Simulation summary

Sc4SnC2S (P-6m2, no. 187) was studied in DFT-r2SCAN, where its lightness in the CIE L*a*b* color space equals 73, its colour parameter a* equals -1, its CIELAB b* equals 10 and its C* value in CIELAB color space equals 10. Mg2RuH6 (Fm-3m, no. 225) (pressure: 3 GPa) was studied in WC, where its conduction-band effective mass equals 0.70 m₀. Ti5In (Cmmm) was studied in DFT-r2SCAN, where its DOS at E_F equals 0.78 per eV per atom. Mn6ZnGeN2 (P4/mmm) (no spin) was studied in DFT-r2SCAN, where its calculated density equals 7.98 g/cm³ and its E_coh per atom equals 3.30 eV per atom. Within r2SCANh, ordered Hg0.2Zn0.8SiAs2 (I-4, no. 82) (remark: without LO-TO splitting) is found to have a highest phonon wavenumber at q = 0 (without LO–TO splitting) of 414 1/cm. MgHfRhCu (F-43m, no. 216) was studied in DFT-r2SCAN, where its N(E_F) including spin-orbit coupling equals 0.63 per eV per atom and its cohesion energy calculated with SO coupling equals 4.68 eV per atom. Bi5Nb2O12 (C2/m, no. 12) was studied in DFT-r2SCAN, where its per-atom electron population of the occupied O(2p) states equals 5.0 and its VBM-referenced center of mass of the occupied O 2p partial DOS equals -4.40 eV. Within r2SCAN+rVV10, C2H4Cl2HgN4 (P21/c, no. 14) is found to have a N–H nearest-neighbor distance of 1.04 angstrom, a C–H nearest-neighbor distance of 1.09 angstrom, a minimum N–N interatomic distance of 1.29 angstrom, a C–N nearest-neighbor distance of 1.33 angstrom and a Hg–Cl nearest-neighbor distance of 2.36 angstrom.